{"compound": "Hf₄ZnIn₂ intermetallic", "space_group": "Cmmm", "method": "r²SCAN", "states at the Fermi level per eV per atom of its element (Hf 5d)": 0.70, "states at the Fermi level per eV per atom of its element (Zn 3d)": 0.014, "states at the Fermi level per eV per atom of its element (In 5s)": 0.057, "states at the Fermi level per eV per atom of its element (In 5p)": 0.38}
{"compound": "aluminum zirconium nitride (AlZr₃N₂)", "space_group": "P6₃/mmc", "method": "r2SCAN+rVV10", "density [g/cm³]": 6.14, "energy above competing phases [meV/atom]": 48, "cohesive energy [eV/atom]": 6.71, "states at Fermi level [per eV per atom]": 0.38}
{"compound": "iron copper germanide (Fe₂CuGe₂)", "space_group": "Pmma", "method": "r²SCAN", "shear modulus [GPa]": 72, "Young's modulus [GPa]": 179}
{"compound": "CaTiTa(PO₄)₃", "space_group": "R3c", "method": "r2SCAN+U", "electron density of states mass [m_e]": 15, "effective density of conduction states at 300 K [per cm³]": 1.5e+21, "distance to the next conduction band of its spin [eV]": 0.00, "hole mass [m_e]": 16, "hole density of states mass [m_e]": 10, "effective density of valence states at 300 K [per cm³]": 8.3e+20}
{"compound": "beta-MoB", "space_group": "Cmcm", "system": "T/K = 600", "method": "r²SCAN", "remark": "metallic, and in good metals electrons carry most of the heat; by r2SCAN, their part is 58 W/(m K) at 300 K; the lattice part leaves out scattering by electrons, so may be too high", "lattice thermal conductivity within one 100 nm grain (a) [W/(m K)]": 16, "lattice thermal conductivity within one 100 nm grain (b) [W/(m K)]": 13, "lattice thermal conductivity within one 100 nm grain (c) [W/(m K)]": 15}
{"compound": "cerium platinum silicide (CePt₃Si)", "space_group": "P4mm", "method": "r²SCAN", "mean Bader charge (Ce) [e]": 1.72, "mean Bader charge (Pt) [e]": -1.09, "mean Bader charge (Si) [e]": 1.56}
{"compound": "La3YLu2Se3S3", "space_group": "Cm", "method": "BEEF-vdW", "volume [Å³/atom]": 24.5}
{"compound": "barium phosphide (BaP₈)", "space_group": "P1̄", "system": "carbon substituting for phosphorus, lattice site 2i, frac. coords [0.1, 0.73, 0.96]", "method": "r2SCAN with HSE06 band edges", "zero phonon line (electron capture at charge 0) [eV]": 0.88, "relaxation energy (electron capture at charge 0) [eV]": 0.22, "mean phonon energy (electron capture at charge 0) [meV]": 42, "lower bound on the Huang Rhys factor (electron capture at charge 0)": 5.2, "classical barrier to nonradiative capture (electron capture at charge 0) [eV]": 0.52, "emission peak if radiative (electron capture at charge 0) [eV]": 0.67}
{"compound": "C₁₈H₁₄N₂", "space_group": "Pc", "method": "r2SCAN+rVV10 shifted to the HSE06 gap", "onset of direct absorption at 1 per μm [eV]": 3.92, "computed onset above band gap [eV]": 0.11, "onset of direct absorption at 10 per μm [eV]": 3.93, "direct absorption at 589 nm [per μm]": 0.00, "efficiency of an ideal solar cell 0.5 μm thick by direct absorption [%]": 0.1}
{"compound": "WPt2Co", "space_group": "Ama2", "method": "HSE06", "net magnetic moment [μB/atom]": 0.48}
{"compound": "Y₅PSe₄", "space_group": "I4/mmm", "method": "r²SCAN", "bulk modulus [GPa]": 84}
{"compound": "SrGa₂Ge₂O₈", "space_group": "P2₁/c", "system": "nitrogen substituting for oxygen, 4e site (0.26, 0.63, 0.0)", "method": "r2SCAN with HSE06 band edges", "remark": "further charges may be stable", "transition level below conduction band (+3/+2) [eV]": 4.17, "transition level above valence band (+2/+1) [eV]": 1.23, "transition level below conduction band (+2/+1) [eV]": 3.92, "transition level above valence band (+1/0) [eV]": 1.27, "transition level below conduction band (+1/0) [eV]": 3.87}